DFT results

Crystal & Space group & System & Method & Remark & Result \\
\hline
ordered MgSn$_{0.5}$Ge$_{0.5}$N$_2$ & #31 & Ge monovacancy (VGe) & r²SCAN with HSE06 band edges & - & number of unpaired electrons (q = +4) 0.00; number of unpaired electrons (q = +3) 1; number of unpaired electrons (q = +2) 0.00; number of unpaired electrons (q = +1) 1; number of unpaired electrons (q = 0) 0.00 \\
BaAu$_2$O$_4$ & #88 & substitutional N on the O site (NO) & r²SCAN with HSE06 band edges & - & number of unpaired electrons (q = +1) 0.00; number of unpaired electrons (q = 0) 1; number of unpaired electrons (q = -1) 0.00 \\
Sr$_6$TiO$_8$ & #225 & substitutional Al on the Ti site (AlTi) & r²SCAN with HSE06 band edges & further charges may be stable & number of unpaired electrons (q = 0) 1; number of unpaired electrons (q = -1) 0.00 \\
fluorite calcium fluoride & - & substitutional Na on the Ca site (NaCa) & r²SCAN with HSE06 band edges & further charges may be stable & number of unpaired electrons (q = 0) 1; number of unpaired electrons (q = -1) 0.00 \\
4H-silicon carbide & #186 & As interstitial (As$_\text{i}$) & r²SCAN with HSE06 band edges & further charges may be stable & number of unpaired electrons (q = +3) 0.00; number of unpaired electrons (q = +2) 1; number of unpaired electrons (q = +1) 0.00; number of unpaired electrons (q = 0) 1; number of unpaired electrons (q = -1) 0.00 \\
TaVO$_5$ & #14 & substitutional F on the O site (F$_\text{O}$), Wyckoff 4e, x = 0.01, y = 0.52, z = 0.26 & r²SCAN with HSE06 band edges & further charges may be stable & number of unpaired electrons (q = +1) 0.00; number of unpaired electrons (q = 0) 1 \\
magnesium thioaluminate & #166 & Al interstitial (Al$_\text{i}$) & r²SCAN+rVV10 with HSE06 band edges & further charges may be stable & number of unpaired electrons (q = +3) 0.00; number of unpaired electrons (q = +2) 1; number of unpaired electrons (q = +1) 0.00 \\
chalcopyrite copper gallium telluride & - & Cu interstitial (Cu$_\text{i}$) & r²SCAN+rVV10 with HSE06 band edges & - & number of unpaired electrons (q = +1) 0.00; number of unpaired electrons (q = 0) 1; number of unpaired electrons (q = -1) 0.00 \\
wurtzite aluminum nitride & #186 & Ti interstitial (Ti$_\text{i}$) & r²SCAN with HSE06 band edges & - & number of unpaired electrons (q = +4) 0.00; number of unpaired electrons (q = +3) 1; number of unpaired electrons (q = +2) 2; number of unpaired electrons (q = +1) 3; number of unpaired electrons (q = 0) 2 \\
orthorhombic perovskite YGaO$_3$ & - & substitutional F on the O site (FO), Wyckoff position 8d at (0.2, 0.55, 0.7) & r²SCAN with HSE06 band edges & - & number of unpaired electrons (q = +1) 0.00; number of unpaired electrons (q = 0) 1; number of unpaired electrons (q = -1) 0.00 \\
BaGaF$_5$ & #19 & substitutional Si on the Ga site (SiGa) & r²SCAN with HSE06 band edges & further charges may be stable & number of unpaired electrons (q = +1) 0.00; number of unpaired electrons (q = 0) 1 \\
lithium orthoniobate & #13 & Li interstitial (Li$_\text{i}$) & r²SCAN with HSE06 band edges & further charges may be stable & number of unpaired electrons (q = +1) 0.00; number of unpaired electrons (q = 0) 1 \\